First-principles data

Crystal  Symmetry  Method  Remark  Top optical phonon [cm-1]
KLiSe6At2  No. 146  hybrid DFT (HSE06)  without LO-TO splitting  363